{"formula": "MgPtAu2O4", "sg": "P2/m", "xc": "HSE06 + spin-orbit coupling", "σ/τ at zero doping and T = 600 K [×10¹⁸ per Ω m s]": 0.0042, "σ/τ at zero doping and T = 900 K [×10¹⁸ per Ω m s]": 0.087}
{"formula": "hexagonal Au1 Sb1 Yb1", "sg": "P6_3mc, #186", "xc": "r2SCAN + spin-orbit coupling", "remark": "The undoped crystal's own electrons and holes change the coefficient by 10 μV/K or more up to 10²¹ per cm³ at 300 K, up to 10²¹ at 600 K and up to 10²¹ at 900 K, and the second set's often at heavier doping and lower temperature too. Those values, of which some even have their sign reversed, hang on the overlap, and on giving electrons and holes the same relaxation time. r2SCAN can close a real gap", "σ/τ at zero doping and T = 300 K [×10¹⁸ per Ω m s]": 34, "σ/τ at zero doping and T = 600 K [×10¹⁸ per Ω m s]": 55, "σ/τ at zero doping and T = 900 K [×10¹⁸ per Ω m s]": 86}
{"formula": "orthorhombic Ba1 In4 Ir1", "sg": "Pmma, #51", "xc": "HSE06 + spin-orbit coupling", "σ/τ at zero doping and T = 300 K [×10¹⁸ per Ω m s]": 220, "σ/τ at zero doping and T = 600 K [×10¹⁸ per Ω m s]": 220, "σ/τ at zero doping and T = 900 K [×10¹⁸ per Ω m s]": 220}
{"formula": "tetragonal Ge1 In2 Te4", "sg": "I-4, #82", "xc": "HSE06 + spin-orbit coupling", "intrinsic a-axis conductivity normalised by the relaxation time τ at 600 K [×10¹⁸ per Ω m s]": 0.0011, "intrinsic a-axis conductivity normalised by the relaxation time τ at 900 K [×10¹⁸ per Ω m s]": 0.051, "conductivity-to-relaxation-time ratio (undoped, c direction, 600 K) [×10¹⁸ per Ω m s]": 0.00059, "conductivity-to-relaxation-time ratio (undoped, c direction, 900 K) [×10¹⁸ per Ω m s]": 0.025}
{"formula": "tetragonal O1 Se1 Th1", "sg": "P4/nmm, #129", "xc": "r2SCAN + spin-orbit coupling", "remark": "The undoped crystal's own electrons and holes change the coefficient by 10 μV/K or more up to 10¹⁸ per cm³ at 900 K, and the second set's often at heavier doping and lower temperature too. Those values hang on the gap, and on giving electrons and holes the same relaxation time. r2SCAN usually makes a gap too narrow. HSE06 gives these bands a gap of 1.36 eV", "intrinsic a-axis conductivity normalised by the relaxation time τ at 600 K [×10¹⁸ per Ω m s]": 0.00018, "intrinsic a-axis conductivity normalised by the relaxation time τ at 900 K [×10¹⁸ per Ω m s]": 0.0094, "conductivity-to-relaxation-time ratio (undoped, c direction, 600 K) [×10¹⁸ per Ω m s]": 8.1e-05, "conductivity-to-relaxation-time ratio (undoped, c direction, 900 K) [×10¹⁸ per Ω m s]": 0.0044}
{"formula": "monoclinic Ca3 Ga2 P4", "sg": "C2/c, #15", "xc": "HSE06 + spin-orbit coupling", "intrinsic conductivity normalised by the scattering time τ along the axis of highest σ at 900 K [×10¹⁸ per Ω m s]": 0.00026, "second-largest principal value of intrinsic σ/τ at 900 K [×10¹⁸ per Ω m s]": 0.00015, "σ3/τ (undoped, 900 K) [×10¹⁸ per Ω m s]": 0.00015}
{"formula": "LaBiO4", "sg": "C2/c", "xc": "r2SCAN + spin-orbit coupling", "remark": "The undoped crystal's own electrons and holes change the coefficient by 10 μV/K or more up to 10¹⁸ per cm³ at 900 K, and the second set's often at heavier doping and lower temperature too. Those values hang on the gap, and on giving electrons and holes the same relaxation time. r2SCAN usually makes a gap too narrow. HSE06 gives these bands a gap of 2.49 eV", "intrinsic conductivity normalised by the scattering time τ along the axis of highest σ at 900 K [×10¹⁸ per Ω m s]": 0.0019, "second-largest principal value of intrinsic σ/τ at 900 K [×10¹⁸ per Ω m s]": 0.0013, "σ3/τ (undoped, 900 K) [×10¹⁸ per Ω m s]": 0.0013}
{"formula": "orthorhombic Au1 Te2 Y1", "sg": "Amm2, #38", "xc": "r2SCAN + spin-orbit coupling", "remark": "The undoped crystal's own electrons and holes change the coefficient by 10 μV/K or more up to 10²¹ per cm³ at 300 K, up to 10²¹ at 600 K and up to 10²¹ at 900 K, and the second set's often at heavier doping and lower temperature too. Those values, of which some even have their sign reversed, hang on the overlap, and on giving electrons and holes the same relaxation time. r2SCAN can close a real gap. HSE06 gives these bands no gap", "σ/τ at zero doping and T = 300 K [×10¹⁸ per Ω m s]": 480, "σ/τ at zero doping and T = 600 K [×10¹⁸ per Ω m s]": 480, "σ/τ at zero doping and T = 900 K [×10¹⁸ per Ω m s]": 470}
{"formula": "hexagonal Ag1 Lu1 Si1", "sg": "P-62m, #189", "xc": "r2SCAN + spin-orbit coupling", "remark": "The undoped crystal's own electrons and holes change the coefficient by 10 μV/K or more up to 10²¹ per cm³ at 300 K, up to 10²¹ at 600 K and up to 10²¹ at 900 K, and the second set's often at heavier doping and lower temperature too. Those values, of which some even have their sign reversed, hang on the overlap, and on giving electrons and holes the same relaxation time. r2SCAN can close a real gap. HSE06 gives these bands no gap", "σ/τ at zero doping and T = 300 K [×10¹⁸ per Ω m s]": 49, "σ/τ at zero doping and T = 600 K [×10¹⁸ per Ω m s]": 51, "σ/τ at zero doping and T = 900 K [×10¹⁸ per Ω m s]": 55}
{"formula": "orthorhombic La2 S5 Zr1", "sg": "Pnma, #62", "xc": "HSE06 + spin-orbit coupling", "σ/τ at zero doping and T = 900 K [×10¹⁸ per Ω m s]": 3.7e-05}
{"formula": "triclinic ordered GeSe0.75S0.25", "sg": "P-1, #2", "xc": "HSE06 + spin-orbit coupling", "σ/τ at zero doping and T = 900 K [×10¹⁸ per Ω m s]": 0.0022}
{"formula": "tetragonal In1 Pt2 Sb1 Zr2", "sg": "I-42d, #122", "xc": "r2SCAN + spin-orbit coupling", "remark": "The undoped crystal's own electrons and holes change the coefficient by 10 μV/K or more up to 10¹⁹ per cm³ at 900 K, and the second set's often at heavier doping and lower temperature too. Those values hang on the gap, and on giving electrons and holes the same relaxation time. HSE06 gives these bands a gap of 1.16 eV", "intrinsic a-axis conductivity normalised by the relaxation time τ at 600 K [×10¹⁸ per Ω m s]": 0.00084, "intrinsic a-axis conductivity normalised by the relaxation time τ at 900 K [×10¹⁸ per Ω m s]": 0.034, "conductivity-to-relaxation-time ratio (undoped, c direction, 600 K) [×10¹⁸ per Ω m s]": 0.00083, "conductivity-to-relaxation-time ratio (undoped, c direction, 900 K) [×10¹⁸ per Ω m s]": 0.031}
{"formula": "rhombohedral Be17 Nb2", "sg": "R-3m, #166", "xc": "r2SCAN + spin-orbit coupling", "remark": "The undoped crystal's own electrons and holes change the coefficient by 10 μV/K or more up to 10²¹ per cm³ at 300 K, up to 10²¹ at 600 K and up to 10²¹ at 900 K, and the second set's often at heavier doping and lower temperature too. Those values hang on the overlap, and on giving electrons and holes the same relaxation time", "σ/τ at zero doping and T = 300 K [×10¹⁸ per Ω m s]": 390, "σ/τ at zero doping and T = 600 K [×10¹⁸ per Ω m s]": 380, "σ/τ at zero doping and T = 900 K [×10¹⁸ per Ω m s]": 370}
{"formula": "orthorhombic Nb8 O14 Sr1", "sg": "Pbam, #55", "xc": "HSE06 + spin-orbit coupling", "intrinsic a-axis conductivity normalised by the relaxation time τ at 600 K [×10¹⁸ per Ω m s]": 0.0012, "intrinsic a-axis conductivity normalised by the relaxation time τ at 900 K [×10¹⁸ per Ω m s]": 0.033, "intrinsic electrical conductivity in the b direction divided by the relaxation time at 600 K [×10¹⁸ per Ω m s]": 0.0012, "intrinsic electrical conductivity in the b direction divided by the relaxation time at 900 K [×10¹⁸ per Ω m s]": 0.034, "conductivity-to-relaxation-time ratio (undoped, c direction, 600 K) [×10¹⁸ per Ω m s]": 0.0031, "conductivity-to-relaxation-time ratio (undoped, c direction, 900 K) [×10¹⁸ per Ω m s]": 0.097}
{"formula": "wurtzite-stannite Cu2CdSiSe4", "xc": "r2SCAN + spin-orbit coupling", "remark": "The undoped crystal's own electrons and holes change the coefficient by 10 μV/K or more up to 10¹⁸ per cm³ at 900 K, and the second set's often at heavier doping and lower temperature too. Those values hang on the gap, and on giving electrons and holes the same relaxation time. r2SCAN usually makes a gap too narrow. HSE06 gives these bands a gap of 1.53 eV", "σ/τ at zero doping and T = 600 K [×10¹⁸ per Ω m s]": 0.0021, "σ/τ at zero doping and T = 900 K [×10¹⁸ per Ω m s]": 0.052}
{"formula": "monoclinic O1 S1 Sb2 Se1", "sg": "C2/m, #12", "xc": "r2SCAN + spin-orbit coupling", "remark": "The undoped crystal's own electrons and holes change the coefficient by 10 μV/K or more up to 10¹⁸ per cm³ at 900 K, and the second set's often at heavier doping and lower temperature too. Those values hang on the gap, and on giving electrons and holes the same relaxation time. r2SCAN usually makes a gap too narrow. HSE06 gives these bands a gap of 1.57 eV", "σ/τ at zero doping and T = 600 K [×10¹⁸ per Ω m s]": 0.00010, "σ/τ at zero doping and T = 900 K [×10¹⁸ per Ω m s]": 0.0089}
{"formula": "monoclinic In1 Sb2 Se1", "sg": "C2/m, #12", "xc": "HSE06 + spin-orbit coupling", "σ/τ at zero doping and T = 300 K [×10¹⁸ per Ω m s]": 0.072, "σ/τ at zero doping and T = 600 K [×10¹⁸ per Ω m s]": 0.89, "σ/τ at zero doping and T = 900 K [×10¹⁸ per Ω m s]": 2.8}
{"formula": "safflorite (CoAs2)", "sg": "Pnnm, #58", "xc": "HSE06 + spin-orbit coupling", "conductivity-to-relaxation-time ratio (undoped, c direction, 300 K) [×10¹⁸ per Ω m s]": 720, "conductivity-to-relaxation-time ratio (undoped, c direction, 600 K) [×10¹⁸ per Ω m s]": 730, "conductivity-to-relaxation-time ratio (undoped, c direction, 900 K) [×10¹⁸ per Ω m s]": 730}
{"formula": "orthorhombic Ag1 S2 Se1 Sr1 Y1", "sg": "Cmcm, #63", "xc": "r2SCAN + spin-orbit coupling", "intrinsic a-axis conductivity normalised by the relaxation time τ at 900 K [×10¹⁸ per Ω m s]": 8.2e-05, "intrinsic electrical conductivity in the b direction divided by the relaxation time at 900 K [×10¹⁸ per Ω m s]": 1.6e-05, "conductivity-to-relaxation-time ratio (undoped, c direction, 900 K) [×10¹⁸ per Ω m s]": 4.2e-05}
{"formula": "monoclinic C5 Ca4 Ni3", "sg": "C2/m, #12", "xc": "HSE06 + spin-orbit coupling", "σ3/τ (undoped, 300 K) [×10¹⁸ per Ω m s]": 18, "σ3/τ (undoped, 600 K) [×10¹⁸ per Ω m s]": 18, "σ3/τ (undoped, 900 K) [×10¹⁸ per Ω m s]": 19}
{"formula": "rhombohedral O3 Rb2 Sn2", "sg": "R-3m, #166", "xc": "r2SCAN + spin-orbit coupling", "σ/τ at zero doping and T = 600 K [×10¹⁸ per Ω m s]": 9.4e-06, "σ/τ at zero doping and T = 900 K [×10¹⁸ per Ω m s]": 0.0011}
{"formula": "orthorhombic Ba1 Cu1 Sc1 Te3", "sg": "Cmcm, #63", "xc": "r2SCAN + spin-orbit coupling", "remark": "The undoped crystal's own electrons and holes change the coefficient by 10 μV/K or more up to 10¹⁹ per cm³ at 600 K and up to 10¹⁹ at 900 K, and the second set's often at heavier doping and lower temperature too. Those values hang on the gap, and on giving electrons and holes the same relaxation time. r2SCAN usually makes a gap too narrow. HSE06 gives these bands a gap of 0.60 eV", "conductivity-to-relaxation-time ratio (undoped, c direction, 300 K) [×10¹⁸ per Ω m s]": 0.0079, "conductivity-to-relaxation-time ratio (undoped, c direction, 600 K) [×10¹⁸ per Ω m s]": 0.23, "conductivity-to-relaxation-time ratio (undoped, c direction, 900 K) [×10¹⁸ per Ω m s]": 0.89}
{"formula": "hexagonal WC", "sg": "P-6m2", "xc": "HSE06 + spin-orbit coupling", "intrinsic a-axis conductivity normalised by the relaxation time τ at 300 K [×10¹⁸ per Ω m s]": 110, "intrinsic a-axis conductivity normalised by the relaxation time τ at 600 K [×10¹⁸ per Ω m s]": 110, "intrinsic a-axis conductivity normalised by the relaxation time τ at 900 K [×10¹⁸ per Ω m s]": 120, "conductivity-to-relaxation-time ratio (undoped, c direction, 300 K) [×10¹⁸ per Ω m s]": 150, "conductivity-to-relaxation-time ratio (undoped, c direction, 600 K) [×10¹⁸ per Ω m s]": 150, "conductivity-to-relaxation-time ratio (undoped, c direction, 900 K) [×10¹⁸ per Ω m s]": 150}
{"formula": "tetragonal Ba1 Te2", "sg": "I4/mcm, #140", "xc": "HSE06 + spin-orbit coupling", "σ/τ at zero doping and T = 600 K [×10¹⁸ per Ω m s]": 0.00030, "σ/τ at zero doping and T = 900 K [×10¹⁸ per Ω m s]": 0.017}
{"formula": "Te3Se4", "sg": "C2/m", "xc": "HSE06 + spin-orbit coupling", "intrinsic conductivity normalised by the scattering time τ along the axis of highest σ at 300 K [×10¹⁸ per Ω m s]": 160, "intrinsic conductivity normalised by the scattering time τ along the axis of highest σ at 600 K [×10¹⁸ per Ω m s]": 160, "intrinsic conductivity normalised by the scattering time τ along the axis of highest σ at 900 K [×10¹⁸ per Ω m s]": 150, "second-largest principal value of intrinsic σ/τ at 300 K [×10¹⁸ per Ω m s]": 86, "second-largest principal value of intrinsic σ/τ at 600 K [×10¹⁸ per Ω m s]": 83, "second-largest principal value of intrinsic σ/τ at 900 K [×10¹⁸ per Ω m s]": 80}
{"formula": "rhombohedral As3 In1 Zn4", "sg": "R-3m, #166", "xc": "HSE06 + spin-orbit coupling", "σ/τ at zero doping and T = 300 K [×10¹⁸ per Ω m s]": 98, "σ/τ at zero doping and T = 600 K [×10¹⁸ per Ω m s]": 99, "σ/τ at zero doping and T = 900 K [×10¹⁸ per Ω m s]": 100}
{"formula": "trigonal Ag2 Ba1 Se2", "sg": "P-3m1, #164", "xc": "HSE06 + spin-orbit coupling", "intrinsic a-axis conductivity normalised by the relaxation time τ at 900 K [×10¹⁸ per Ω m s]": 0.00036, "conductivity-to-relaxation-time ratio (undoped, c direction, 900 K) [×10¹⁸ per Ω m s]": 0.00033}
{"formula": "monoclinic ordered Bi2Te2.5S0.5", "sg": "Cm, #8", "xc": "r2SCAN + spin-orbit coupling", "remark": "The undoped crystal's own electrons and holes change the coefficient by 10 μV/K or more up to 10¹⁹ per cm³ at 300 K, up to 10²⁰ at 600 K and up to 10²⁰ at 900 K, and the second set's often at heavier doping and lower temperature too. Those values, of which some even have their sign reversed, hang on the gap, and on giving electrons and holes the same relaxation time. r2SCAN usually makes a gap too narrow. HSE06 gives these bands a gap of 0.04 eV", "σ/τ at zero doping and T = 300 K [×10¹⁸ per Ω m s]": 0.77, "σ/τ at zero doping and T = 600 K [×10¹⁸ per Ω m s]": 3.2, "σ/τ at zero doping and T = 900 K [×10¹⁸ per Ω m s]": 6.3}
{"formula": "orthorhombic P3 Re1", "sg": "Pnma, #62", "xc": "r2SCAN + spin-orbit coupling", "remark": "The undoped crystal's own electrons and holes change the coefficient by 10 μV/K or more up to 10¹⁸ per cm³ at 300 K, up to 10²⁰ at 600 K and up to 10²⁰ at 900 K, and the second set's often at heavier doping and lower temperature too. Those values, of which some even have their sign reversed, hang on the gap, and on giving electrons and holes the same relaxation time. r2SCAN usually makes a gap too narrow", "conductivity-to-relaxation-time ratio (undoped, c direction, 300 K) [×10¹⁸ per Ω m s]": 0.10, "conductivity-to-relaxation-time ratio (undoped, c direction, 600 K) [×10¹⁸ per Ω m s]": 1.2, "conductivity-to-relaxation-time ratio (undoped, c direction, 900 K) [×10¹⁸ per Ω m s]": 3.6}
{"formula": "orthorhombic Ag5 S4 Sb1", "sg": "Cmc2_1, #36", "xc": "HSE06 + spin-orbit coupling", "σ/τ at zero doping and T = 900 K [×10¹⁸ per Ω m s]": 0.00047}
{"formula": "tetragonal ordered CuGa0.5Al0.5Te2", "sg": "I-42m, #121", "xc": "r2SCAN + spin-orbit coupling", "remark": "The undoped crystal's own electrons and holes change the coefficient by 10 μV/K or more up to 10¹⁸ per cm³ at 600 K and up to 10¹⁹ at 900 K, and the second set's often at heavier doping and lower temperature too. Those values, of which some even have their sign reversed, hang on the gap, and on giving electrons and holes the same relaxation time. r2SCAN usually makes a gap too narrow. HSE06 gives these bands a gap of 0.88 eV", "σ/τ at zero doping and T = 300 K [×10¹⁸ per Ω m s]": 0.00078, "σ/τ at zero doping and T = 600 K [×10¹⁸ per Ω m s]": 0.098, "σ/τ at zero doping and T = 900 K [×10¹⁸ per Ω m s]": 0.65}
{"formula": "Sr2Ca3Sb4", "sg": "P21/c", "xc": "r2SCAN + spin-orbit coupling", "remark": "The undoped crystal's own electrons and holes change the coefficient by 10 μV/K or more up to 10¹⁸ per cm³ at 300 K, up to 10²⁰ at 600 K and up to 10²⁰ at 900 K, and the second set's often at heavier doping and lower temperature too. Those values, of which some even have their sign reversed, hang on the gap, and on giving electrons and holes the same relaxation time. r2SCAN usually makes a gap too narrow. HSE06 gives these bands a gap of 0.52 eV", "σ3/τ (undoped, 300 K) [×10¹⁸ per Ω m s]": 0.019, "σ3/τ (undoped, 600 K) [×10¹⁸ per Ω m s]": 0.64, "σ3/τ (undoped, 900 K) [×10¹⁸ per Ω m s]": 2.2}